Simulation summary

formula & space group & system & theory & remark & change of net moment [μB] \\
\hline
Mg$_{14}$CoMnO$_{16}$ (magnesium cobalt manganese oxide) & P4/mmm & neutral Co vacancy defect, Co-rich & r²SCAN+U & - & 1 \\
ilmenite-type magnesium metagermanate & - & neutral Mg vacancy defect, Mg-rich & DFT (r2SCAN) & - & 0.0 \\
Sr$_3$ScCrO$_6$ (strontium scandium chromium oxide) & R-3c & neutral Sc vacancy defect, Sc-rich & r²SCAN+U & - & 1 \\
β-germanium(IV) sulfide & P2$_1$/c & neutral Ge vacancy defect, lattice site 4e, (x, y, z) = (0.33, 0.15, 0.72), at the Ge-rich chemical potential & r²SCAN+rVV10 & - & 0.0 \\
phenacite-type germanium(IV) nitride & - & neutral Ge vacancy defect, Ge-rich & DFT (r2SCAN) & - & 0.0 \\
ilmenite-type nickel titanium oxide & - & neutral Ni vacancy defect, Ni-rich & r²SCAN+U & - & 2 \\
sarcopside-type Ni3(PO4)2 & P21/c & neutral Ni vacancy, site 2a at 0 0 0, Ni-rich & r²SCAN+U & - & -4 \\
Zn$_2$Ti$_3$O$_8$ (zinc titanium oxide) & P4$_3$32 & neutral Zn vacancy defect, Zn-rich & DFT (r2SCAN) & - & 0.0 \\
ordered Cd$_{0.75}$Zn$_{0.25}$S & P-43m & neutral Zn vacancy defect, Zn-rich & DFT (r2SCAN) & - & 0.0 \\
Sb$_2$SnTe$_4$ & R-3m & neutral Te vacancy defect, Te-rich growth conditions, 6c site at fractional coordinates (0, 0, 0.13) & r²SCAN+rVV10 & - & 0.0 \\
Al$_2$GeS & I-42d & neutral Ge vacancy defect, Ge-rich & DFT (r2SCAN) & - & 0.0 \\
Be2GeSiAs4 & I-4 & neutral Si vacancy, Si-rich & DFT (r2SCAN) & ends as As on Si's site beside a vacancy of As & 0.0 \\